Computed values

- a-Sr0.7Zr0.3O1.3 in contact with GaN: r²SCAN with hybrid band edges (remark: a learned potential made the glass) hole barrier 0.0970 eV
- Ni3Fe on top of a-Al2O3: r²SCAN with HSE06 band edges (remark: a learned potential made the glass; doubtful) hole barrier 3.812 eV